First-principles data

Within HSEsol, scheelite-type MoBaO₄ is found to have a conventional cell volume of 389.0 Å³, a number of atoms in the cell of 24 and a volume per atom of 16.21 Å³.

Within r²SCAN, AlFeNb (No. 63) is found to have a unit-cell volume of 348.5 Å³, a number of formula units Z of 8 and a volume per atom of 14.52 Å³.

Zn₃Hg₂S₃Se₂ (No. 160) was studied in r²SCAN, where its conventional cell volume (hexagonal axes) equals 697.5 Å³ and its number of formula units Z equals 3.

Within WC, GaPt₂Mg (No. 139) is found to have a unit-cell volume of 119.5 Å³ and a number of formula units Z of 2.

Within r²SCAN+rVV10, HgGdKSe₃ (No. 63) is found to have a unit cell volume (24 atoms) of 679.9 Å³.

Within r²SCAN+rVV10, PH₄Br (No. 129) is found to have a volume of the conventional unit cell (Z = 2) of 152.6 Å³ and a volume per atom of 12.72 Å³.

Within r²SCAN+rVV10, NbBaO₂N (No. 99) is found to have a cell volume of 71.95 Å³ and a number of formula units Z of 1.

Within r²SCAN, Ti₄GaLa₅O₁₇ (No. 58) is found to have a cell volume of 673.4 Å³ and a number of formula units Z of 2.

Within PBEsol+D3, thortveitite-type In₂Ge₂O₇ is found to have a cell volume of 287.9 Å³ and a number of formula units Z of 2.

Within r²SCAN, TlEr3(C2O4)2(HPO3)4·8H2O (P1) is found to have a unit-cell volume (Z = 1) of 608.4 Å³.

Within PBEsol, ordered HgSn₀.₅Si₀.₅As₂ (No. 40) is found to have a volume of the unit cell of 847.1 Å³ and a number of atoms in the cell of 32.

Ni₆PdIr₂Fe₃ (No. 25) was studied in HSE06 (remark: doubtful), where its unit-cell volume (12 atoms) equals 147.7 Å³.

Within PBEsol, GaAl2BN4 (I-4) is found to have a cell volume V (16 atoms) of 150.0 Å³ and a volume per atom of 9.375 Å³.

Within EAM (force field), AlNi (No. 198) is found to have a unit cell volume (Z = 4) of 114.0 Å³.

Within r²SCAN, Cu₂Au₈Mn (No. 12) is found to have a volume of the conventional unit cell of 358.9 Å³ and a number of formula units Z of 2.

dolerophanite (Cu₂O₅S) was studied in PBE, where its volume of the unit cell (32 atoms) equals 403.8 Å³ and its volume per atom equals 12.62 Å³.